First-principles data

[r2SCAN+rVV10] triclinic C₂₈H₂₈CuN₂O₈ (P1̄): effective density of states for holes at T = 300 K = 3.6e+20 cm^-3, separation of the two highest valence bands in the VBM spin channel = 0.43 eV, absolute VBM↑–VBM↓ separation = 0.00 eV
[r2SCAN meta-GGA] SrRuO4Cl (P-1): effective density of states for holes at T = 300 K = 4e+20 cm^-3, separation of the two highest valence bands in the VBM spin channel = 0.01 eV, absolute VBM↑–VBM↓ separation = 1.13 eV
[r2SCAN+U] orthorhombic MnFeO(BO₃) (Pnma): effective density of states for holes at T = 300 K = 4.7e+19 cm^-3, separation of the two highest valence bands in the VBM spin channel = 0.00 eV, absolute VBM↑–VBM↓ separation = 1.62 eV
[r2SCAN+U] monoclinic Zn₂Mn₃O₈ (C2/m): effective density of states for holes at T = 300 K = 1.4e+20 cm^-3, separation of the two highest valence bands in the VBM spin channel = 0.17 eV, absolute VBM↑–VBM↓ separation = 0.27 eV
[r2SCAN+U] monoclinic KCr₃O₅ (C2/m): effective density of states for holes at T = 300 K = 2.2e+20 cm^-3, separation of the two highest valence bands in the VBM spin channel = 0.04 eV, absolute VBM↑–VBM↓ separation = 0.03 eV
[r2SCAN meta-GGA] rhombohedral CdTcF₆ (R3̄): effective density of states for holes at T = 300 K = 7.1e+20 cm^-3, separation of the two highest valence bands in the VBM spin channel = 0.00 eV, absolute VBM↑–VBM↓ separation = 2.48 eV
[HSE06 hybrid DFT] tetragonal Ba₂PdO₂F₂ (I4/mmm): effective density of states for holes at T = 300 K = 5.2e+20 cm^-3
[r2SCAN+U] triclinic CrSi₄O₁₀ (P1̄): effective density of states for holes at T = 300 K = 7.8e+20 cm^-3, separation of the two highest valence bands in the VBM spin channel = 0.03 eV, absolute VBM↑–VBM↓ separation = 1.00 eV
[r2SCAN+rVV10] Rb2LaUTe4 (P2/m): effective density of states for holes at T = 300 K = 1.3e+20 cm^-3, separation of the two highest valence bands in the VBM spin channel = 0.04 eV, absolute VBM↑–VBM↓ separation = 1.50 eV
[r2SCAN+rVV10] monoclinic Ba₅Bi₂ (C2/c): effective density of states for holes at T = 300 K = 6.5e+19 cm^-3, separation of the two highest valence bands in the VBM spin channel = 0.00 eV, absolute VBM↑–VBM↓ separation = 0.10 eV
[r2SCAN+rVV10] monoclinic K₂NpSbSe₄ (P2/m): effective density of states for holes at T = 300 K = 8.8e+19 cm^-3, separation of the two highest valence bands in the VBM spin channel = 0.26 eV, absolute VBM↑–VBM↓ separation = 1.25 eV
[r2SCAN+U] SmCo(SeO3)2Cl (P-1): effective density of states for holes at T = 300 K = 8.6e+20 cm^-3, separation of the two highest valence bands in the VBM spin channel = 0.01 eV, absolute VBM↑–VBM↓ separation = 0.07 eV
[r2SCAN+U] gamma-MnO₂ (C2/m): effective density of states for holes at T = 300 K = 1.1e+20 cm^-3, separation of the two highest valence bands in the VBM spin channel = 0.55 eV, absolute VBM↑–VBM↓ separation = 0.32 eV
[r2SCAN+U] rhombohedral Ba₂GaWO₆ (R3̄m): effective density of states for holes at T = 300 K = 5.3e+20 cm^-3, separation of the two highest valence bands in the VBM spin channel = 0.19 eV, absolute VBM↑–VBM↓ separation = 2.43 eV
[r2SCAN+U] Fr2MoOF5 (I4mm): effective density of states for holes at T = 300 K = 2e+21 cm^-3, separation of the two highest valence bands in the VBM spin channel = 2.39 eV, absolute VBM↑–VBM↓ separation = 2.48 eV
[r2SCAN+U] UB4O8 (C2/c): effective density of states for holes at T = 300 K = 9.5e+19 cm^-3, separation of the two highest valence bands in the VBM spin channel = 0.31 eV, absolute VBM↑–VBM↓ separation = 1.60 eV
[r2SCAN+U] cubic CsRbMnF₆ (F4̄3m): effective density of states for holes at T = 300 K = 8.1e+20 cm^-3, separation of the two highest valence bands in the VBM spin channel = 0.00 eV, absolute VBM↑–VBM↓ separation = 0.39 eV
[r2SCAN+rVV10] tetragonal CmTeCl (P4/nmm): effective density of states for holes at T = 300 K = 1.6e+19 cm^-3, separation of the two highest valence bands in the VBM spin channel = 0.00 eV, absolute VBM↑–VBM↓ separation = 0.38 eV
[r2SCAN+U+rVV10] monoclinic Zn₂MnBr₈ (C2/m): effective density of states for holes at T = 300 K = 6.7e+19 cm^-3, separation of the two highest valence bands in the VBM spin channel = 0.01 eV, absolute VBM↑–VBM↓ separation = 0.15 eV
[r2SCAN+U] RbVO(PO4) (P212121): effective density of states for holes at T = 300 K = 1.6e+21 cm^-3, separation of the two highest valence bands in the VBM spin channel = 0.00 eV, absolute VBM↑–VBM↓ separation = 1.78 eV
[r2SCAN+rVV10] triclinic KHfCl₁₄ (P1): effective density of states for holes at T = 300 K = 7e+20 cm^-3, separation of the two highest valence bands in the VBM spin channel = 0.01 eV, absolute VBM↑–VBM↓ separation = 0.00 eV
[r2SCAN+U] triclinic AgCrF₆ (P1̄): effective density of states for holes at T = 300 K = 3.3e+20 cm^-3, separation of the two highest valence bands in the VBM spin channel = 0.18 eV, absolute VBM↑–VBM↓ separation = 0.40 eV
[r2SCAN meta-GGA] tetragonal Na₂ReF₆ (P4₂/mnm): effective density of states for holes at T = 300 K = 9.7e+20 cm^-3, separation of the two highest valence bands in the VBM spin channel = 0.00 eV
[r2SCAN+U] monoclinic Ba₃MnMo₂O₉ (C2): effective density of states for holes at T = 300 K = 2e+20 cm^-3, separation of the two highest valence bands in the VBM spin channel = 0.04 eV, absolute VBM↑–VBM↓ separation = 0.48 eV